Calculated properties

| Crystal | System | Functional | Remark | Metastable (2+/1+) level relative to the valence band maximum [eV] | Metastable (2+/1+) level's depth below the conduction band minimum [eV] |
|---|---|---|---|---|---|
| cubic zinc monosulfide | Cl_S–Al_Zn complex | DFT-HSE06 | Al_Zn–Cl_S(+2) is lower with its parts further apart | 2.81 | 0.57 |